r2SCAN predicts that CrAl3O6 (R3) has a magnetic moment of 0.00 μB/formula unit.
r2SCAN predicts that SrBaLi2H6 (Fm-3m) has a magnetic moment per formula unit of 0.00 μB.
PBE+U gives Mo2CrNaO8 (C2/c) a net moment of 0.00 μB/formula unit.
LDA predicts that Al2Pd5U (I4/mmm) has a magnetic moment per formula unit of 2.06 μB.
r2SCAN gives Hf5Fe4Pd (P4/mmm) a net magnetic moment of 0.00 μB per formula unit.
r2SCAN gives CoCu2SiSe2Te2 (C2) (remark: not the ground state) a total spin moment of 3.00 μB/formula unit.
PBE predicts that orthorhombic NiGe (Pnma) has a total magnetic moment of 0.00 μB per formula unit.
r2SCAN gives V5CrMn4 (P4/mmm) a net moment of 1.19 μB/formula unit.